First-principles data

Fm-3m CaS(100) on Pnma GdScO3(001) by r²SCAN+rVV10 → work of separation 0.97 J/m², shortest distance across 2.29 Å, interface dipole -0.57 eV
monoclinic LaCu3Si2 in C2/m, monoclinic by r²SCAN → bulk modulus 113 GPa
rhombohedral BiScCr2O6 in R3, rhombohedral by r²SCAN+U → elastic constant (C11) 319 GPa, elastic constant (C12) 154 GPa, elastic constant (C13) 113 GPa, elastic constant (C33) 211 GPa, elastic constant (C44) 97.7 GPa, elastic constant (C14) -11.5 GPa
tetragonal Fe5B2As in I4/mcm, tetragonal by r²SCAN → states at the Fermi level per eV per atom of its element (Fe 3d) 0.58, states at the Fermi level per eV per atom of its element (B 2p) 0.091, states at the Fermi level per eV per atom of its element (As 4s) 0.023, states at the Fermi level per eV per atom of its element (As 4p) 0.11